compound	symmetry	theory	remark	result
K4HgC16	P-3m1	PBEsol	-	unit cell volume (Z = 1) 397.9 Å³; volume per atom 18.95 Å³
CrPt$_4$Au$_3$	I4/mmm	PBEsol	-	unit cell volume (Z = 2) 247.2 Å³
CaZr$_2$Ir$_2$	Fmmm	r2SCAN	doubtful	unit cell volume 449.1 Å³; number of formula units Z 4
Ti$_2$CN	R$\bar{3}$m	PET-MAD-S 1.6 (machine-learned potential)	-	unit cell volume (hexagonal axes, Z = 3) 118.4 Å³; volume per atom 9.869 Å³